DFT results

La2Ti2O5Se2 [C2/m], holes by HSE06 + SOC → highest power factor normalised by the relaxation time at room temperature 4.5 ×10¹⁰ W/(m K² s), highest power factor normalised by the relaxation time at 600 K 8.0 ×10¹⁰ W/(m K² s), highest power factor normalised by the relaxation time at 900 K 14 ×10¹⁰ W/(m K² s)
Mg2Ga2SeS4 [P-3m1], at 300 K by r2SCAN+rVV10 → cutoff frequency for 50% of the phonon heat transport in 100 nm grains 88 cm⁻¹, cutoff frequency for 90% of the phonon heat transport in 100 nm grains 138 cm⁻¹
(210)-oriented IrO2 surface [P42/mnm] by r2SCAN+rVV10 → γ_surf 2.43 J m-2
KIO3 [Pmn21] by r2SCAN meta-GGA (remark: doubtful: two programs disagree under PBEsol) → formation energy per atom -1.10 eV per atom; vs observed: KIO3 (P1): formation enthalpy = -508.4 kJ/mol, or -1.054 eV/atom (298 K)
Lu6IrO12 [R-3] by r2SCAN meta-GGA → one-dimensional rms displacement of Lu atoms at 298 K 0.066 angstrom, one-dimensional rms displacement of Ir atoms at 298 K 0.052 angstrom, one-dimensional rms displacement of O atoms at 298 K 0.078 angstrom
La3Rh8Bi [R3m] by r2SCAN meta-GGA → Re(ε) at 633 nm -5.1, imaginary part of the dielectric constant at a wavelength of 633 nm 24
SrCoRuO5 [C2/c] by r2SCAN+U → net magnetization 0.12 μB/atom
YbPt4Hg [F-43m] by r2SCAN meta-GGA → local magnetic moment on Yb 0.42 Bohr magnetons
D023 ZrAl3 [I4/mmm] by r2SCAN meta-GGA → density of states N(E) averaged over approximately E_F ± 0.4 eV 0.252 states/eV per atom
WMoS8 [P1], metal: Na by r2SCAN+rVV10 → onset voltage of reduction relative to sodium 2.15 V, theoretical Na capacity of the first reduction plateau 80 mAh/g
NbMo3O11 [P21/c] by r2SCAN+rVV10 → net magnetization 0.03 μB/atom
K2AuI [Fm-3m] by SCAN+rVV10 → volume 33.8 Å³/atom
Li4(BH4)(NH2)3 [I213], holes by HSE06 + SOC (remark: The holes are so heavy that they may hop rather than move in bands, which the calculation assumes) → highest power factor normalised by the relaxation time at room temperature 5.5 ×10¹⁰ W/(m K² s), highest power factor normalised by the relaxation time at 600 K 7.1 ×10¹⁰ W/(m K² s), highest power factor normalised by the relaxation time at 900 K 7.5 ×10¹⁰ W/(m K² s)
Pt3Bi2S2 [I213], electrons by r2SCAN + SOC (remark: The undoped crystal's own electrons and holes change the coefficient by 10 μV/K or more up to 10²¹ per cm³ at 300 K, up to 10²¹ at 600 K and up to 10²¹ at 900 K, and the second set's often at heavier doping and lower temperature too. Those values hang on the overlap, and on giving electrons and holes the same relaxation time. r2SCAN can close a real gap) → thermopower S with 1e+18 carriers/cm³ at 600 K -14 μV/K, thermopower S with 1e+19 carriers/cm³ at 600 K -14 μV/K, thermopower S with 1e+20 carriers/cm³ at 600 K -14 μV/K, thermopower S with 1e+21 carriers/cm³ at 600 K -9 μV/K
Sc3Pd12Sn [P4/mmm] by r2SCAN meta-GGA → ⟨ε_2^inter⟩ (800–2500 nm) 26
tetragonal TiAl3(101)/tetragonal Zr2Si(211) stack by r2SCAN+rVV10 → work of interfacial separation 3.31 J m-2, smallest cross-interface atomic separation 2.39 angstrom